Calculated properties

BiPd2O4 [P-1, #2] by r2SCAN meta-GGA -> Vzz(Bi) -33.8 ×10²¹ V/m², η of the EFG at Bi 0.42, size of the Bi NMR quadrupolar coupling CQ 344 MHz, highest nuclear quadrupole resonance frequency of bismuth 56.6 MHz
C12H6N4O2S2 [P21/c] by r2SCAN+rVV10 -> Vzz(O) 13.7 ×10²¹ V/m², η of the EFG at O 0.22, size of the O NMR quadrupolar coupling CQ 8.50 MHz, highest nuclear quadrupole resonance frequency of oxygen 2.52 MHz, Vzz(S) 16.7 ×10²¹ V/m², η of the EFG at S 0.49
Ag3Zn12Ga [P4/mmm, #123] by r2SCAN meta-GGA -> Vzz(Ga) 1.07 ×10²¹ V/m², η of the EFG at Ga 0.00, size of the Ga NMR quadrupolar coupling CQ 4.44 MHz, highest nuclear quadrupole resonance frequency of gallium 2.22 MHz
Y2MgHfO6 [R3, #146] by r2SCAN meta-GGA -> Vzz(Mg) 0.48 ×10²¹ V/m², η of the EFG at Mg 0.00, size of the Mg NMR quadrupolar coupling CQ 2.29 MHz, highest nuclear quadrupole resonance frequency of magnesium 0.687 MHz, Vzz(Hf) 8.10 ×10²¹ V/m², η of the EFG at Hf 0.00
TlNiRu2O8 [C2/m, #12] by r2SCAN+U -> Vzz(Tl) -12.8 ×10²¹ V/m², η of the EFG at Tl 0.05, Vzz(Ni) -2.82 ×10²¹ V/m², η of the EFG at Ni 0.17, size of the Ni NMR quadrupolar coupling CQ 11.0 MHz, highest nuclear quadrupole resonance frequency of nickel 5.54 MHz
Sc3Sb2Se [Immm] by r2SCAN meta-GGA -> Vzz(Sb) -0.35 ×10²¹ V/m², η of the EFG at Sb 0.57, size of the Sb NMR quadrupolar coupling CQ 4.63 MHz, highest nuclear quadrupole resonance frequency of antimony 1.32 MHz, Vzz(Se) -1.81 ×10²¹ V/m², η of the EFG at Se 0.12
Mg3Sc2UN6 [C2/m, #12] by r2SCAN meta-GGA -> Vzz(Sc) 1.44 ×10²¹ V/m², η of the EFG at Sc 0.06, size of the Sc NMR quadrupolar coupling CQ 7.67 MHz, highest nuclear quadrupole resonance frequency of scandium 1.64 MHz, Vzz(U) 22.6 ×10²¹ V/m², η of the EFG at U 0.00
Mg4ZnIn5 [P-1, #2] by r2SCAN meta-GGA -> Vzz(Zn) 0.97 ×10²¹ V/m², η of the EFG at Zn 0.14, size of the Zn NMR quadrupolar coupling CQ 2.87 MHz, highest nuclear quadrupole resonance frequency of zinc 0.858 MHz
Mo5CrSi2 [P-4m2, #115] by r2SCAN meta-GGA -> Vzz(Cr) -0.18 ×10²¹ V/m², η of the EFG at Cr 0.00, size of the Cr NMR quadrupolar coupling CQ 0.644 MHz, highest nuclear quadrupole resonance frequency of chromium 0.322 MHz, Vzz(Si) 0.82 ×10²¹ V/m², η of the EFG at Si 0.72
Y3AgGa2 [P-3m1, #164] by r2SCAN meta-GGA -> Vzz(Ag) 0.09 ×10²¹ V/m², η of the EFG at Ag 0.00
Sc2ZrAl2 [Cmcm, #63] by r2SCAN meta-GGA -> Vzz(Zr) -3.46 ×10²¹ V/m², η of the EFG at Zr 0.13, size of the Zr NMR quadrupolar coupling CQ 14.7 MHz, highest nuclear quadrupole resonance frequency of zirconium 4.41 MHz
ScPd8Cu2 [C2/m, #12] by r2SCAN meta-GGA -> Vzz(Sc) -0.18 ×10²¹ V/m², η of the EFG at Sc 0.14, size of the Sc NMR quadrupolar coupling CQ 0.971 MHz, highest nuclear quadrupole resonance frequency of scandium 0.208 MHz, Vzz(Cu) 0.60 ×10²¹ V/m², η of the EFG at Cu 0.65
Hf3NiAl2C [Fd-3m] by r2SCAN meta-GGA -> Vzz(Hf) -25.9 ×10²¹ V/m², η of the EFG at Hf 0.29, size of the Hf NMR quadrupolar coupling CQ 2108 MHz, highest nuclear quadrupole resonance frequency of hafnium 448 MHz, Vzz(Ni) -0.78 ×10²¹ V/m², η of the EFG at Ni 0.00
Hf2ZrRu5B2 [P4/mbm] by r2SCAN meta-GGA -> Vzz(Hf) 5.90 ×10²¹ V/m², η of the EFG at Hf 0.50, size of the Hf NMR quadrupolar coupling CQ 481 MHz, highest nuclear quadrupole resonance frequency of hafnium 100 MHz, Vzz(Zr) -0.22 ×10²¹ V/m², η of the EFG at Zr 0.00
Sr2AgSi [P2_1/m, #11] by r2SCAN meta-GGA -> Vzz(Ag) 17.5 ×10²¹ V/m², η of the EFG at Ag 0.91, Vzz(Si) 1.69 ×10²¹ V/m², η of the EFG at Si 0.62
Hf3Zr3GaBi2 [P-62m, #189] by r2SCAN meta-GGA -> Vzz(Bi) 8.02 ×10²¹ V/m², η of the EFG at Bi 0.00, size of the Bi NMR quadrupolar coupling CQ 81.8 MHz, highest nuclear quadrupole resonance frequency of bismuth 13.6 MHz
Ti4Cr2Ge5 [Ibam, #72] by r2SCAN meta-GGA -> Vzz(Cr) 2.12 ×10²¹ V/m², η of the EFG at Cr 0.04, size of the Cr NMR quadrupolar coupling CQ 7.70 MHz, highest nuclear quadrupole resonance frequency of chromium 3.85 MHz
Zr2TiAgO [P4/mmm, #123] by r2SCAN meta-GGA -> Vzz(Zr) -0.68 ×10²¹ V/m², η of the EFG at Zr 0.73, size of the Zr NMR quadrupolar coupling CQ 2.89 MHz, highest nuclear quadrupole resonance frequency of zirconium 0.800 MHz, Vzz(Ti) -3.43 ×10²¹ V/m², η of the EFG at Ti 0.00
RhIrGaAl [P4mm, #99] by r2SCAN meta-GGA -> Vzz(Al) 0.27 ×10²¹ V/m², η of the EFG at Al 0.00, size of the Al NMR quadrupolar coupling CQ 0.961 MHz, highest nuclear quadrupole resonance frequency of aluminum 0.288 MHz
CrVO4 [Imma] by r2SCAN+U -> Vzz(Cr) 2.91 ×10²¹ V/m², η of the EFG at Cr 0.54, size of the Cr NMR quadrupolar coupling CQ 10.5 MHz, highest nuclear quadrupole resonance frequency of chromium 5.52 MHz, Vzz(V) -8.88 ×10²¹ V/m², η of the EFG at V 0.32
Ti2Mn2RhIrAl2 [P-4m2, #115] by r2SCAN meta-GGA -> Vzz(Ti) -0.99 ×10²¹ V/m², size of the Ti NMR quadrupolar coupling CQ 5.94 MHz, highest nuclear quadrupole resonance frequency of titanium 1.26 MHz, Vzz(Rh) -1.30 ×10²¹ V/m², η of the EFG at Rh 0.55
Pd2AsO4 [P-1, #2] by r2SCAN meta-GGA -> Vzz(As) -26.4 ×10²¹ V/m², η of the EFG at As 0.36, size of the As NMR quadrupolar coupling CQ 199 MHz, highest nuclear quadrupole resonance frequency of arsenic 102 MHz
La6Sn2Te3Se [C2/m, #12] by r2SCAN+rVV10 -> Vzz(Sn) 1.10 ×10²¹ V/m², η of the EFG at Sn 0.83, Vzz(Se) -2.62 ×10²¹ V/m², η of the EFG at Se 0.02
KBaInAs2 [C2/m] by r2SCAN+rVV10 -> Vzz(K) -2.33 ×10²¹ V/m², η of the EFG at K 0.18, size of the K NMR quadrupolar coupling CQ 3.40 MHz, highest nuclear quadrupole resonance frequency of potassium 1.71 MHz, Vzz(Ba) 11.8 ×10²¹ V/m², η of the EFG at Ba 0.27
Cs4Au3 [I-43d] by r2SCAN meta-GGA -> Vzz(Cs) -2.65 ×10²¹ V/m², η of the EFG at Cs 0.00, size of the Cs NMR quadrupolar coupling CQ 0.220 MHz, highest nuclear quadrupole resonance frequency of cesium 0.047 MHz
MgFeAs [P4/nmm, #129] by r2SCAN meta-GGA -> Vzz(As) 1.67 ×10²¹ V/m², η of the EFG at As 0.00, size of the As NMR quadrupolar coupling CQ 12.6 MHz, highest nuclear quadrupole resonance frequency of arsenic 6.29 MHz
La3IrAl3Si2 [P-62m, #189] by r2SCAN meta-GGA -> Vzz(La) -4.20 ×10²¹ V/m², size of the La NMR quadrupolar coupling CQ 20.9 MHz, highest nuclear quadrupole resonance frequency of lanthanum 4.44 MHz, Vzz(Al) -2.94 ×10²¹ V/m², η of the EFG at Al 0.27
TiIrPdAl [I-4m2, #119] by r2SCAN meta-GGA -> Vzz(Al) 0.51 ×10²¹ V/m², η of the EFG at Al 0.00, size of the Al NMR quadrupolar coupling CQ 1.79 MHz, highest nuclear quadrupole resonance frequency of aluminum 0.538 MHz
PdGaAl [I4mm] by r2SCAN meta-GGA -> Vzz(Pd) -4.67 ×10²¹ V/m², η of the EFG at Pd 0.00, size of the Pd NMR quadrupolar coupling CQ 74.5 MHz, highest nuclear quadrupole resonance frequency of palladium 22.3 MHz, Vzz(Ga) -5.39 ×10²¹ V/m², η of the EFG at Ga 0.00
Cs2GeH4 [P2_1/m, #11] by r2SCAN+rVV10 -> Vzz(Ge) -14.6 ×10²¹ V/m², η of the EFG at Ge 0.30, size of the Ge NMR quadrupolar coupling CQ 69.0 MHz, highest nuclear quadrupole resonance frequency of germanium 11.4 MHz
PbInI3 [R-3] by r2SCAN+rVV10 -> Vzz(I) -21.6 ×10²¹ V/m², η of the EFG at I 0.36, size of the I NMR quadrupolar coupling CQ 359 MHz, highest nuclear quadrupole resonance frequency of iodine 105 MHz
Ba3Te2O9 [R-3c, #167] by r2SCAN meta-GGA -> Vzz(Ba) 3.78 ×10²¹ V/m², η of the EFG at Ba 0.62, size of the Ba NMR quadrupolar coupling CQ 21.6 MHz, highest nuclear quadrupole resonance frequency of barium 11.4 MHz, Vzz(Te) 11.3 ×10²¹ V/m², η of the EFG at Te 0.00